DFT results

Formula & Symmetry & System & Method & Remark & Formation energy ΔE$_f$ with the Fermi level at the center of the bandgap [eV] \\
\hline
silver orthoborate (Ag$_3$BO$_3$) & R$\bar{3}$c & oxygen interstitial, in equilibrium with the phases into which the crystal would decompose & r2SCAN with HSE06 band edges & further charges may be stable & 1.29 \\